According to DFT (r2SCAN), Ti5MgO10 (P2_1/m) has an energy above the convex hull of 0.0 meV atom⁻¹, a cohesive energy of 6.61 eV atom⁻¹, a total density of states (TDOS) at EF of 0.16 per eV per atom, a band-structure Sommerfeld coefficient γ_band of 6.1 mJ/(mol K²) and a mass per unit volume of 3.83 g/cm^3.
At the PBEsol+DMFT level, NiTa2As (P2_1/m) (+1% biaxial strain in the (100) plane) shows an electronic specific-heat coefficient γ of 5.104 mJ/(mol K²).
According to DFT (r2SCAN), LiPF6 (lithium hexafluorophosphate) (R-3) has a phonon entropy at 50 K of 13.6 J/(mol K), a phonon entropy at 100 K of 42.4 J/(mol K), a phonon entropy at 200 K of 98.4 J/(mol K), a phonon entropy at 298 K of 148.0 J/(mol K), a phonon entropy at 600 K of 262.4 J/(mol K) and a phonon entropy at 1000 K of 357.6 J/(mol K).
According to DFT (r2SCAN), CdCN2 (cadmium cyanamide) (R-3m) has an orientation-averaged linear thermal expansion coefficient αL(300 K) of 9.688 ppm/K, a macroscopic Grüneisen parameter at 300 K of 1.229, a molar heat capacity at constant pressure and 300 K of 70.04 J/(mol K) and an entropy (298.15 K) of 83.24 J/(mol K).
At the r2SCAN+rVV10 level, Au2Ca5Sb5 (C2/m) shows an energy above the convex hull of 53 meV atom⁻¹, a cohesive energy of 3.67 eV atom⁻¹, a total density of states (TDOS) at EF of 0.31 per eV per atom, a band-structure Sommerfeld coefficient γ_band of 8.6 mJ/(mol K²), a mass per unit volume of 6.08 g/cm^3 and a formation enthalpy with spin-orbit coupling of -0.950 eV atom⁻¹.
At the DFT (r2SCAN) level, AuNb5Ta4 (P4/mmm) shows an energy above the convex hull of 47 meV atom⁻¹, a cohesive energy of 6.76 eV atom⁻¹, a total density of states (TDOS) at EF of 1.06 per eV per atom, a band-structure Sommerfeld coefficient γ_band of 25.0 mJ/(mol K²), a mass per unit volume of 12.8 g/cm^3 and a formation enthalpy with spin-orbit coupling of -0.034 eV atom⁻¹.
According to r2SCAN+DMFT at 600 K with a fixed double counting, SnAlV4 (P4/mmm) (double counting: fixed, bands: r2scan, kelvin: 600) has a percentage of magnetic-ion-derived states at the poorer edge of the DMFT gap Eg, reported as 0 if Eg is zero or set by a wide band of 0.00 % and an electronic heat capacity coefficient by DMFT of 11.04 mJ/(mol K²).
According to DFT (r2SCAN), SnZnMg2 (Fm-3m) has an energy above the convex hull of 168 meV atom⁻¹, a cohesive energy of 2.08 eV atom⁻¹, a total density of states (TDOS) at EF of 0.25 per eV per atom, a band-structure Sommerfeld coefficient γ_band of 2.36 mJ/(mol K²), a mass per unit volume of 4.65 g/cm^3 and a formation enthalpy with spin-orbit coupling of -0.041 eV atom⁻¹.